{"formula": "Rh4RuLa2B4", "sg": "Fmmm", "xc": "r2SCAN, harmonic, at constant volume", "harmonic heat capacity at 298 K by r2SCAN [J/(mol K)]": 229}
{"formula": "Lu2(CN2)3", "sg": "R-3c", "xc": "r2SCAN, harmonic, at constant volume", "harmonic heat capacity at 298 K by r2SCAN [J/(mol K)]": 179}
{"formula": "Ru2GeP", "sg": "P21/m", "xc": "r2SCAN, harmonic, at constant volume", "harmonic heat capacity at 298 K by r2SCAN [J/(mol K)]": 89.2}
{"formula": "Al3CaLiN4", "sg": "I4_1/a", "case": "element: Ca", "xc": "r2SCAN, harmonic, at constant volume", "harmonic heat capacity at 298 K by r2SCAN [J/(mol K)]": 149.4}
{"formula": "Bi8Nb16Ta28Cs", "sg": "P4/mmm", "case": "element: Cs", "xc": "r2SCAN, harmonic, at constant volume", "harmonic heat capacity at 298 K by r2SCAN [J/(mol K)]": 1277}
{"formula": "SiC", "sg": "Pa-3", "expt.": "SiC (α (hexagonal), P63mc): heat capacity 26.9 J/(mol K) (298 K)", "xc": "r2SCAN, harmonic, at constant volume", "harmonic heat capacity at 298 K by r2SCAN [J/(mol K)]": 28.8}
{"formula": "VGaO4", "sg": "Cmcm", "xc": "r2SCAN, harmonic, at constant volume", "harmonic heat capacity at 298 K by r2SCAN [J/(mol K)]": 106.8}
{"formula": "MgCdTeS", "sg": "P3m1", "xc": "r2SCAN+rVV10, harmonic, at constant volume", "harmonic heat capacity at 298 K by r2SCAN [J/(mol K)]": 93.6}
{"formula": "Zr2RbSeS3", "sg": "Cmcm", "xc": "r2SCAN+rVV10, harmonic, at constant volume", "harmonic heat capacity at 298 K by r2SCAN [J/(mol K)]": 162.4}
{"formula": "ScPtCu2", "sg": "I4/mmm", "xc": "r2SCAN, harmonic, at constant volume", "harmonic heat capacity at 298 K by r2SCAN [J/(mol K)]": 94.4}
{"formula": "GaCo3Nb2", "sg": "P6_3/mmc", "xc": "r2SCAN, harmonic, at constant volume", "harmonic heat capacity at 298 K by r2SCAN [J/(mol K)]": 138.6}
{"formula": "Be8CuNi4", "sg": "R-3m", "xc": "r2SCAN, harmonic, at constant volume", "harmonic heat capacity at 298 K by r2SCAN [J/(mol K)]": 246}
{"formula": "In2Pd", "sg": "Fm-3m", "xc": "r2SCAN, harmonic, at constant volume", "harmonic heat capacity at 298 K by r2SCAN [J/(mol K)]": 72.9}
{"formula": "ordered Sr0.75Ca0.25O", "sg": "Pm-3m", "xc": "r2SCAN, harmonic, at constant volume", "harmonic heat capacity at 298 K by r2SCAN [J/(mol K)]": 44.4}
{"formula": "WTaN", "sg": "P4/nmm", "xc": "r2SCAN, harmonic, at constant volume", "harmonic heat capacity at 298 K by r2SCAN [J/(mol K)]": 61.8}
{"formula": "Zr5NiSb3", "sg": "P63/mcm", "xc": "r2SCAN, harmonic, at constant volume", "harmonic heat capacity at 298 K by r2SCAN [J/(mol K)]": 214.2}